{"formula": "trigonal CuZn5O6", "sg": "P3m1", "xc": "DFT (r2SCAN)", "remark": "another spin order may be lower", "net moment per formula unit [μB]": 1.00}
{"formula": "tetragonal Cu2RhCo4Ni", "sg": "P4/mmm", "xc": "HLE17", "remark": "another spin order may be lower", "net moment per formula unit [μB]": 8.32}
{"formula": "HfZrN2", "sg": "R-3m", "xc": "DFT (PBEsol)", "net moment per formula unit [μB]": 0.00}
{"formula": "cubic samarium oxide", "xc": "hybrid DFT (HSE06)", "remark": "4f moments left out", "net moment per formula unit [μB]": 0.00}
{"formula": "PbRuO3", "sg": "Pm-3m", "xc": "revPBE", "remark": "another spin order may be lower", "net moment per formula unit [μB]": 1.79}
{"formula": "tetragonal RbKLi2O2", "sg": "P4/nmm", "xc": "r2SCAN+rVV10", "net moment per formula unit [μB]": 0.00}
{"formula": "orthorhombic BaFe2Se3", "sg": "Pmc2_1", "xc": "DFT (r2SCAN)", "net moment per formula unit [μB]": 0.00}
{"formula": "monoclinic Ba2AuIn3", "sg": "Cm", "xc": "DFT (r2SCAN)", "remark": "the magnetic order is undecided", "net moment per formula unit [μB]": 0.32}
{"formula": "orthorhombic TlMoReO7", "sg": "Cmc2_1", "xc": "r2SCAN+U+rVV10", "net moment per formula unit [μB]": 0.00}
{"formula": "trigonal Mg11Bi8", "sg": "P-3m1", "xc": "r2SCAN+rVV10", "net moment per formula unit [μB]": 0.00}
{"formula": "orthorhombic NpRu6Ga5", "sg": "Cmmm", "xc": "DFT (r2SCAN)", "net moment per formula unit [μB]": 1.27}
{"formula": "trigonal Cs2Li3F5", "sg": "P321", "xc": "DFT (r2SCAN)", "net moment per formula unit [μB]": 0.00}
{"formula": "CoPtCu3", "sg": "Cm", "xc": "AM05", "remark": "another spin order may be lower", "net moment per formula unit [μB]": 1.61}
{"formula": "monoclinic YSc5", "sg": "Cm", "xc": "DFT (r2SCAN)", "net moment per formula unit [μB]": 4.1}
{"formula": "BaCo2Cl6", "sg": "P-31m", "xc": "hybrid DFT (HSE06)", "remark": "another spin order may be lower", "net moment per formula unit [μB]": 6.00}
{"formula": "tetragonal Ba2Nb2O5", "sg": "I4/mmm", "xc": "DFT (r2SCAN)", "net moment per formula unit [μB]": 0.00}